Calculated properties

When La₃MoO₆ (space group No. 148) is calculated with r2SCAN+U, the entropy of lattice vibrations at 50 K is 18 J/(mol K), the entropy of lattice vibrations at 100 K is 64 J/(mol K), the entropy of lattice vibrations at 200 K is 161 J/(mol K), the entropy of lattice vibrations at 298 K is 239 J/(mol K), the entropy of lattice vibrations at 600 K is 398 J/(mol K) and the entropy of lattice vibrations at 1000 K is 522 J/(mol K).
We ran r²SCAN on Sc₂HfGa₉ (space group No. 123) and found that its energy above the convex hull is 9 meV per atom, its E_coh per atom is 3.80 eV/atom, its density of states at the Fermi energy is 0.36 per eV per atom, its γ_band is 10.1 mJ/(mol K²), its density is 7.35 g cm⁻³ and its SOC-corrected formation energy is -0.470 eV/atom.
We ran PBEsol+DMFT on VAl3 (space group Pm-3m) (at 12 GPa) and found that its electronic specific heat coefficient C_el/T is 10.780 mJ/(mol K²).
We ran r2SCAN, harmonic on Ag₃AsSe₄ (space group No. 31) and found that its upper edge divided by lower edge of the lowest-frequency gap in the r2SCAN phonon spectrum (set to 1 without a gap) is 1.06, its zero-point energy (r2SCAN) is 22.0 meV per atom and its vibrational entropy S_vib at 298 K (r2SCAN) is 366.4 J/(mol K).
When NbCo2Zn (space group Fm-3m) (+1.2% biaxial strain in the (001) plane) is calculated with PBEsol+DMFT, the electronic specific heat coefficient C_el/T is 17.452 mJ/(mol K²).
When Ti4IrAu (space group P4/mmm) is calculated with PBEsol+DMFT, the electronic specific heat coefficient C_el/T is 8.610 mJ/(mol K²).
We ran PBEsol+DMFT on VReFe4 (space group F-43m) and found that its electronic specific heat coefficient C_el/T is 76.86 mJ/(mol K²).
We ran PBEsol+DMFT on V₂Fe₃Al (space group No. 123) and found that its electronic specific heat coefficient C_el/T is 25.944 mJ/(mol K²).
We ran r²SCAN on Sc₃S₂ (space group No. 166) and found that its heat capacity at 50 K and constant volume is 19.5 J/(mol K), its heat capacity at 100 K and constant volume is 60.0 J/(mol K), its heat capacity at 200 K and constant volume is 99.5 J/(mol K), its heat capacity at 298 K and constant volume is 112.0 J/(mol K), its heat capacity at 600 K and constant volume is 121.5 J/(mol K) and its heat capacity at 1000 K and constant volume is 123.5 J/(mol K).
When Na₄AuTl (space group No. 69) is calculated with r²SCAN, the energy above the convex hull is 1 meV per atom, the E_coh per atom is 1.85 eV/atom, the density of states at the Fermi energy is 0.30 per eV per atom, the γ_band is 4.20 mJ/(mol K²), the density is 5.19 g cm⁻³ and the SOC-corrected formation energy is -0.225 eV/atom.
We ran r²SCAN on LaIr₂Zn₄ (space group No. 136) and found that its energy above the convex hull is 31 meV per atom, its E_coh per atom is 3.92 eV/atom, its density of states at the Fermi energy is 0.34 per eV per atom, its γ_band is 5.60 mJ/(mol K²), its density is 10.83 g cm⁻³ and its SOC-corrected formation energy is -0.461 eV/atom.
We ran r²SCAN on YSc₅Al₃ (space group No. 193) and found that its energy above the convex hull is 21 meV per atom, its E_coh per atom is 4.24 eV/atom, its density of states at the Fermi energy is 0.96 per eV per atom, its γ_band is 20.34 mJ/(mol K²) and its density is 3.28 g cm⁻³.
We ran r²SCAN on PdTeSe (space group No. 31) and found that its energy above the convex hull is 46 meV per atom, its E_coh per atom is 3.25 eV/atom, its density of states at the Fermi energy is 0.44 per eV per atom, its γ_band is 3.12 mJ/(mol K²), its density is 7.42 g cm⁻³ and its SOC-corrected formation energy is -0.277 eV/atom.
When Ba2Sr3Ga2 (space group C2/m) is calculated with r²SCAN, the energy above the convex hull is 55 meV per atom, the E_coh per atom is 2.41 eV/atom, the density of states at the Fermi energy is 0.66 per eV per atom, the γ_band is 10.85 mJ/(mol K²) and the density is 3.72 g cm⁻³.
When ZrPdSi (space group No. 187) is calculated with PBEsol+DMFT, the electronic specific heat coefficient C_el/T is 2.808 mJ/(mol K²).
When Ba₂RhZn₃ (space group No. 69) is calculated with r²SCAN, the energy above the convex hull is 79 meV per atom, the E_coh per atom is 2.58 eV/atom, the density of states at the Fermi energy is 0.73 per eV per atom, the γ_band is 10.32 mJ/(mol K²) and the density is 5.92 g cm⁻³.
We ran r²SCAN on BaFeZnGa₂ (space group No. 123) and found that its energy above the convex hull is 132 meV per atom, its E_coh per atom is 3.02 eV/atom, its density of states at the Fermi energy is 0.14 per eV per atom, its γ_band is 1.60 mJ/(mol K²) and its density is 6.11 g cm⁻³.
When Sc₈Zr₂In (space group No. 12) is calculated with r²SCAN, the energy above the convex hull is 59 meV per atom, the E_coh per atom is 4.27 eV/atom, the density of states at the Fermi energy is 1.18 per eV per atom, the γ_band is 30.5 mJ/(mol K²) and the density is 4.13 g cm⁻³.
When Pd2PtCu (space group Cmmm) is calculated with r²SCAN, the energy above the convex hull is 0.0 meV per atom, the E_coh per atom is 4.55 eV/atom, the density of states at the Fermi energy is 0.97 per eV per atom, the γ_band is 9.12 mJ/(mol K²), the density is 13.73 g cm⁻³ and the SOC-corrected formation energy is -0.104 eV/atom.
We ran r2SCAN+rVV10 on ZnBeTe₂ (space group No. 122) and found that its entropy of lattice vibrations at 50 K is 18.4 J/(mol K), its entropy of lattice vibrations at 100 K is 50.4 J/(mol K), its entropy of lattice vibrations at 200 K is 98.8 J/(mol K), its entropy of lattice vibrations at 298 K is 133.2 J/(mol K), its entropy of lattice vibrations at 600 K is 198.8 J/(mol K) and its entropy of lattice vibrations at 1000 K is 248.8 J/(mol K).
We ran r²SCAN on V3Co5 (space group Cmmm) and found that its energy above the convex hull is 68 meV per atom, its E_coh per atom is 4.75 eV/atom, its density of states at the Fermi energy is 0.86 per eV per atom, its γ_band is 16.16 mJ/(mol K²) and its density is 7.92 g cm⁻³.
When Mn23C6 (space group Fm-3m) is calculated with r²SCAN, the heat capacity at 50 K and constant volume is 72 J/(mol K), the heat capacity at 100 K and constant volume is 281 J/(mol K), the heat capacity at 200 K and constant volume is 525 J/(mol K), the heat capacity at 298 K and constant volume is 618 J/(mol K), the heat capacity at 600 K and constant volume is 693 J/(mol K) and the heat capacity at 1000 K and constant volume is 713 J/(mol K).
When AuAsO₄ (space group No. 15) is calculated with r²SCAN, the softest optical mode frequency at q = 0 (negative if unstable) is 83.31 cm-1, the orientation-averaged linear thermal expansion coefficient α_L(300 K) is 6.770 ppm/°C, the heat-capacity-weighted average of the mode Grüneisen parameters at room temperature is 0.221, the isobaric heat capacity C_p at room temperature is 107.52 J/(mol K) and the entropy (298.15 K) is 123.96 J/(mol K).
When SrY2Te4 (space group C2/m) is calculated with a learned potential, harmonic, on a structure that the potential relaxed and DFT didn't, the upper-to-lower edge frequency ratio of the lowest phonon band gap (machine-learning potential, 1 if no gap) is 1, the zero-point energy from a machine-learned potential is 20.5 meV per atom and the vibrational contribution to the entropy at T = 298 K (ML potential) is 303.8 J/(mol K).
When bulk PdBi is calculated with r²SCAN, the excess volume relative to the pure elements is -12.6 %, the formation energy is -59.0 kJ/mol, the energy relative to competing phases is -14.8 kJ/mol, the Young's modulus (Y) is 72.0 GPa, the bulk modulus is 99 GPa and the modulus of rigidity (G) is 26 GPa.
We ran r²SCAN on LaPdGa₆ (space group No. 123) and found that its energy above the convex hull is 0.0 meV per atom, its E_coh per atom is 3.71 eV/atom, its density of states at the Fermi energy is 0.30 per eV per atom, its γ_band is 5.68 mJ/(mol K²) and its density is 7.25 g cm⁻³.
When La₂Ag₃Zn₄In (space group No. 115) is calculated with r²SCAN, the energy above the convex hull is 54 meV per atom, the E_coh per atom is 2.78 eV/atom, the density of states at the Fermi energy is 0.73 per eV per atom, the γ_band is 17.1 mJ/(mol K²) and the density is 7.58 g cm⁻³.
When Ca₃AuO (space group No. 221) is calculated with r²SCAN, the energy above the convex hull is 79 meV per atom, the E_coh per atom is 4.10 eV/atom, the density of states at the Fermi energy is 0.36 per eV per atom, the γ_band is 4.30 mJ/(mol K²), the density is 5.19 g cm⁻³ and the SOC-corrected formation energy is -1.613 eV/atom.
We ran r2SCAN+rVV10 on BaAg₃Sb₂ (space group No. 164) and found that its energy above the convex hull is 89 meV per atom, its E_coh per atom is 3.28 eV/atom, its density of states at the Fermi energy is 0.51 per eV per atom, its γ_band is 7.20 mJ/(mol K²), its density is 7.62 g cm⁻³ and its SOC-corrected formation energy is -0.399 eV/atom.
We ran r²SCAN on Hf₄C₂SbAs (space group No. 187) and found that its energy above the convex hull is 38 meV per atom, its E_coh per atom is 6.73 eV/atom, its density of states at the Fermi energy is 0.55 per eV per atom, its γ_band is 10.40 mJ/(mol K²), its density is 11.71 g cm⁻³ and its SOC-corrected formation energy is -0.965 eV/atom.
We ran PBEsol+DMFT on the HfFeRhAl (110) surface (space group No. 216) (thickness t = 4.3 Å) and found that its electronic specific heat coefficient C_el/T is 18.344 mJ/(mol K²).
We ran r²SCAN on EuLu₂S₃ (space group No. 164) and found that its energy above the convex hull is 5 meV per atom, its E_coh per atom is 5.50 eV/atom, its density of states at the Fermi energy is 0.35 per eV per atom, its γ_band is 4.92 mJ/(mol K²) and its density is 7.90 g cm⁻³.